Formula & Space group & Functional & Remark & Result \\
\hline
PdAgCuSe4 & Imma & MACE-MPA-0 (machine-learned potential) & doubtful: it relaxed to a cell whose proportions differ from the given one's by over 8% & conventional cell volume (Z = 4) 612.3 Å³ \\
Ir$_{3}$O$_{4}$ & Fd-3m & PBE & - & conventional cell volume 695.0 Å³; number of atoms in the cell 56 \\
Cs3Cr2F12 & R3m & r2SCAN+U & - & conventional cell volume (hexagonal axes, Z = 3) 1030 Å³ \\
Ga3B3N5As & Cm & SevenNet-l3i5+D3(BJ) (machine-learned potential) & - & conventional cell volume 265.5 Å³; number of formula units Z 2 \\
InAlS$_{3}$ & P6$_{3}$/mmc & PBEsol & - & conventional cell volume (Z = 2) 204.1 Å³ \\
Sc$_{2}$SeS$_{2}$ & Fddd & r²SCAN & - & conventional cell volume 1788 Å³; number of atoms in the cell 80; volume per atom 22.35 Å³ \\
CsPBr$_{3}$ & P-1 & r2SCAN+rVV10 & - & conventional cell volume (10 atoms) 349.3 Å³ \\
Cr$_{3}$Ni$_{2}$ & P4/mmm & r²SCAN & doubtful & conventional cell volume (10 atoms) 124.5 Å³ \\
Ca$_{4}$InBi & P4mm & PBE & - & conventional cell volume 205.6 Å³; number of atoms in the cell 6 \\
VRhIn & P4/nmm & r²SCAN & - & conventional cell volume 98.51 Å³; number of formula units Z 2; volume per atom 16.42 Å³ \\
La$_{3}$CI$_{5}$ & P-1 & r2SCAN+rVV10 & - & conventional cell volume 676.1 Å³; number of formula units Z 2 \\
Sc$_{2}$AlGa & P4/mmm & SG4 & - & conventional cell volume (4 atoms) 74.19 Å³; volume per atom 18.55 Å³ \\
La$_{2}$AsN & P4/mmm & RPBE & - & conventional cell volume (Z = 1) 101.8 Å³ \\
TiMoN$_{2}$ & P312 & PBEsol & - & conventional cell volume (12 atoms) 115.2 Å³ \\
InAlN2 & Pmn21 & PBE & - & conventional cell volume 104.6 Å³; number of atoms in the cell 8; volume per atom 13.08 Å³ \\
La$_{2}$CCl & R-3m & PBE & - & conventional cell volume (hexagonal axes, Z = 3) 285.4 Å³ \\